First-principles data

Task: estimate the r2SCAN+rVV10 with HSE06 band edges result for the AgGaSe2 (101) (I-42d)/GeTe (110) (Fm-3m) interface.
Answer: VBO (film − the substrate) -1.02 eV and CBO (film − the substrate) 0.08 eV

Task: estimate the r2SCAN+rVV10 with HSE06 band edges result for the Mg2NF (101) (I41/amd)/ZnO (10-10) (P63mc) interface.
Answer: VBO (film − the substrate) 0.830 eV and CBO (film − the substrate) 1.98 eV